When rhombohedral PaOBr2 (space group R3m) is calculated with r2SCAN+rVV10, the lightness (L*) is 43, the a* (CIELAB colour) is -2, the CIE 1976 b* coordinate is -9 and the chroma C* is 9.

We ran DFT (r2SCAN) on tetragonal MgAg4 (space group I4/m) and found that its lightness (L*) is 97, its a* (CIELAB colour) is -7, its CIE 1976 b* coordinate is 20 and its chroma C* is 22.

We ran DFT (r2SCAN) on orthorhombic Zr2Pd3Pt3 (space group Pmmm) and found that its lightness (L*) is 83, its a* (CIELAB colour) is 0.00, its CIE 1976 b* coordinate is -1 and its chroma C* is 1.

We ran DFT (r2SCAN) on triclinic InSn5 (space group P-1) and found that its lightness (L*) is 94, its a* (CIELAB colour) is -1, its CIE 1976 b* coordinate is -1 and its chroma C* is 2.

When monoclinic Ag5AuTe6 (space group C2/m) is calculated with r2SCAN+rVV10, the lightness (L*) is 79, the a* (CIELAB colour) is 17, the CIE 1976 b* coordinate is 45 and the chroma C* is 48.

When cubic Tm3Ni6Ga2 (space group Im-3m) is calculated with DFT (r2SCAN), the lightness (L*) is 85, the a* (CIELAB colour) is -2, the CIE 1976 b* coordinate is 10 and the chroma C* is 11.

When rhombohedral As8Se3 (space group R-3m) is calculated with r2SCAN+rVV10, the lightness (L*) is 81, the a* (CIELAB colour) is -1, the CIE 1976 b* coordinate is -3 and the chroma C* is 3.

When rhombohedral Ba2CaPt7B2 (space group R-3m) is calculated with DFT (r2SCAN), the lightness (L*) is 76, the a* (CIELAB colour) is 3, the CIE 1976 b* coordinate is 5 and the chroma C* is 6.

We ran r2SCAN+rVV10 on La4ON2 (space group R-3m) and found that its lightness (L*) is 58, its a* (CIELAB colour) is 18, its CIE 1976 b* coordinate is 16 and its chroma C* is 24.

When orthorhombic Ba4SbOTe (space group Cmcm) is calculated with r2SCAN+rVV10, the lightness (L*) is 58, the a* (CIELAB colour) is -6, the CIE 1976 b* coordinate is 0.00 and the chroma C* is 6.

We ran DFT (r2SCAN) on hexagonal Ag6AuBi (space group P-6m2) and found that its lightness (L*) is 86, its a* (CIELAB colour) is 6, its CIE 1976 b* coordinate is 0.00 and its chroma C* is 6.

We ran r2SCAN+rVV10 on tetragonal NbBi2 (space group I4/mcm) and found that its lightness (L*) is 78, its a* (CIELAB colour) is 1, its CIE 1976 b* coordinate is 0.00 and its chroma C* is 1.

When La8As3SeS4 (space group R-3m) is calculated with r2SCAN+rVV10, the lightness (L*) is 50, the a* (CIELAB colour) is -11, the CIE 1976 b* coordinate is -12 and the chroma C* is 16.

We ran DFT (r2SCAN) on Heusler Co2HfGa and found that its lightness (L*) is 73, its a* (CIELAB colour) is 2, its CIE 1976 b* coordinate is -3 and its chroma C* is 4.

When hexagonal Ni7Ge4 (space group P-6m2) is calculated with DFT (r2SCAN), the lightness (L*) is 74, the a* (CIELAB colour) is 0.00, the CIE 1976 b* coordinate is 7 and the chroma C* is 7.

We ran DFT (r2SCAN) on orthorhombic PuGa (space group Immm) and found that its lightness (L*) is 79, its a* (CIELAB colour) is 2, its CIE 1976 b* coordinate is 4 and its chroma C* is 4.

When TiVMn (space group Imma) is calculated with DFT (r2SCAN), the lightness (L*) is 81, the a* (CIELAB colour) is 1, the CIE 1976 b* coordinate is 6 and the chroma C* is 6.

When BaAuSn2 (space group C2/c) is calculated with DFT (r2SCAN), the lightness (L*) is 78, the a* (CIELAB colour) is -1, the CIE 1976 b* coordinate is 1 and the chroma C* is 2.

We ran DFT (r2SCAN) on orthorhombic Sc8Ru2Ga (space group Imm2) and found that its lightness (L*) is 77, its a* (CIELAB colour) is 0.00, its CIE 1976 b* coordinate is 1 and its chroma C* is 1.

When orthorhombic Ta3Cu (space group Cmmm) is calculated with DFT (r2SCAN), the lightness (L*) is 80, the a* (CIELAB colour) is 6, the CIE 1976 b* coordinate is 8 and the chroma C* is 9.

We ran DFT (r2SCAN) on tetragonal MnZnGa2 (space group P4/mmm) and found that its lightness (L*) is 83, its a* (CIELAB colour) is 2, its CIE 1976 b* coordinate is 0.00 and its chroma C* is 2.

When YPd9Ag2 (space group P4/mmm) is calculated with DFT (r2SCAN), the lightness (L*) is 80, the a* (CIELAB colour) is 4, the CIE 1976 b* coordinate is 3 and the chroma C* is 5.

When hexagonal SrAgSb (space group P-62m) is calculated with r2SCAN+rVV10, the lightness (L*) is 74, the a* (CIELAB colour) is -5, the CIE 1976 b* coordinate is -2 and the chroma C* is 5.

When tetragonal Sc5Ru4Pd (space group P4/mmm) is calculated with DFT (r2SCAN), the lightness (L*) is 71, the a* (CIELAB colour) is -1, the CIE 1976 b* coordinate is 3 and the chroma C* is 4.

We ran DFT (r2SCAN) on orthorhombic Ca5Au6In (space group Immm) and found that its lightness (L*) is 83, its a* (CIELAB colour) is 3, its CIE 1976 b* coordinate is 9 and its chroma C* is 10.

We ran DFT (r2SCAN) on tetragonal Sc2ZrInN (space group P4/mmm) and found that its lightness (L*) is 78, its a* (CIELAB colour) is 0.00, its CIE 1976 b* coordinate is -1 and its chroma C* is 1.

We ran DFT (r2SCAN) on trigonal PdAu2Zn7 (space group P3m1) and found that its lightness (L*) is 89, its a* (CIELAB colour) is 5, its CIE 1976 b* coordinate is 6 and its chroma C* is 8.

When monoclinic Y6Sb5S (space group C2/m) is calculated with r2SCAN+rVV10, the lightness (L*) is 68, the a* (CIELAB colour) is 0.00, the CIE 1976 b* coordinate is 1 and the chroma C* is 1.

When orthorhombic Ti3Nb2Rh (space group Cmmm) is calculated with DFT (r2SCAN), the lightness (L*) is 82, the a* (CIELAB colour) is -1, the CIE 1976 b* coordinate is 4 and the chroma C* is 4.

When tetragonal Ba2ScPd7P3 (space group I-4m2) is calculated with DFT (r2SCAN), the lightness (L*) is 74, the a* (CIELAB colour) is 2, the CIE 1976 b* coordinate is 5 and the chroma C* is 5.

We ran DFT (r2SCAN) on CrRu3 (space group P63/mmc) and found that its lightness (L*) is 86, its a* (CIELAB colour) is -1, its CIE 1976 b* coordinate is -1 and its chroma C* is 1.

We ran DFT (r2SCAN) on MgIn2 (space group Cmcm) and found that its lightness (L*) is 96, its a* (CIELAB colour) is 0.00, its CIE 1976 b* coordinate is 0.00 and its chroma C* is 0.00.